First-principles data

Q: What does PET-OMat-S (machine-learned potential) give for rubidium lithium selenide (RbLiSe) (P4/nmm, #129)?
A: The unit cell volume (6 atoms) is 163.4 Å³.

Task: estimate the PET-OMATPES (a learned potential that was trained on r2SCAN), at its own relaxed structure and not DFT's result for sodium molybdate (Fd3̄m, #227).
Answer: unit cell volume 738.6 Å³, number of formula units Z 8 and volume per atom 13.19 Å³

Task: estimate the PBE+D3(BJ) result for CdGeO₂Br₂ (Pmm2, #25).
Answer: unit cell volume (Z = 1) 114.6 Å³

Q: What does DFT-r2SCAN give for MgIn₂SiN₄ (I4̄2m, #121)?
A: The unit cell volume is 207.1 Å³ and the number of atoms in the cell is 16.

Q: What does PET-OMat-S (machine-learned potential) give for MgHg₃S₂Se₂ (Fmm2, #42)?
A: The unit cell volume is 889.3 Å³, the number of atoms in the cell is 32 and the volume per atom is 27.79 Å³.

Q: What does DFT-r2SCAN give for TiO2 (P6222)?
A: The unit cell volume (9 atoms) is 178.1 Å³.

Q: What does DFT-PBE give for cobalt iridium nickel silicide (CoIrNi₂Si₄) (Pm, #6)?
A: The unit cell volume (Z = 1) is 102.1 Å³ and the volume per atom is 12.76 Å³.

Q: What does DFT-HSE06 give for Ti3NiTe6 (R-3)?
A: The unit cell volume (hexagonal axes, 30 atoms) is 710.7 Å³.

Q: What does DFT-r2SCAN give for yttrium zirconium arsenide (Y₅ZrAs₆) (C2/m, #12)?
A: The unit cell volume is 570.5 Å³ and the number of formula units Z is 2.

Task: estimate the DFT-r2SCAN result for HfZrB2 (Amm2).
Answer: unit cell volume (8 atoms) 105.9 Å³

Task: estimate the r2SCAN+SOC result for intermetallic InZn₂ (R3̄m, #166).
Answer: unit cell volume (hexagonal axes, 9 atoms) 184.7 Å³

Task: estimate the DFT-PBE result for intermetallic GaPb (P6₃/mmc, #194).
Answer: unit cell volume (Z = 2) 110.2 Å³

Task: estimate the DFT-r2SCAN result for FeGa2Al (P42nm).
Answer: unit cell volume (16 atoms) 247.0 Å³ and volume per atom 15.44 Å³

Q: What does r2SCAN+SOC give for barium oxide (Ba₂O) (P4/nmm, #129)?
A: The unit cell volume (Z = 2) is 249.8 Å³.

Task: estimate the DFT-PBEsol result for CdSiP2 (I-42d).
Answer: unit cell volume 334.5 Å³, number of formula units Z 4 and volume per atom 20.91 Å³

Q: What does DFT-r2SCAN give for In3GaO6 (R-3)?
A: The unit cell volume (hexagonal axes) is 733.2 Å³ and the number of formula units Z is 6.

Task: estimate the MACE-MPA-0 (machine-learned potential) result for Hf3Mo2WN6 (P-62m) (remark: doubtful: it relaxed to a cell whose proportions differ from the given one's by over 8%).
Answer: unit cell volume 129.5 Å³ and number of atoms in the cell 12

Q: What does r2SCAN+rVV10 give for Li₁₈(AsO₅)(AsO₄)₅ (P1, #1)?
A: The unit cell volume is 502.2 Å³ and the number of atoms in the cell is 49.

Task: estimate the rMS-RPBEl result for KAlSe₂O₈ (C2/m, #12).
Answer: unit cell volume 379.7 Å³ and number of formula units Z 2

Q: What does r2SCAN+rVV10 give for silver cadmium chloride (AgCd₅Cl₁₂) (C2/m, #12)?
A: The unit cell volume is 882.7 Å³ and the number of formula units Z is 2.

Q: What does DFT-r2SCAN give for CuMgGe₃N₅ (Cc, #9)?
A: The unit cell volume (Z = 4) is 453.6 Å³.

Task: estimate the PBE+rVV10L result for HfZrTi2O8 (P1).
Answer: unit cell volume 132.1 Å³ and number of formula units Z 1

Task: estimate the DFT-HSE06 result for CaSbO₃ (C2/m, #12).
Answer: unit cell volume (Z = 4) 270.2 Å³

Q: What does DFT-r2SCAN give for intermetallic Hf₃Fe₂Rh (P4/mmm, #123)?
A: The unit cell volume (Z = 1) is 96.78 Å³.